{"formula": "Sr3ScP3", "sg": "No. 14", "case": "point defect Mg_Sc", "xc": "r2SCAN+rVV10 with HSE06 band edges", "unpaired electrons (charge +3)": 0.00, "unpaired electrons (charge 0)": 1, "unpaired electrons (charge -1)": 0.00}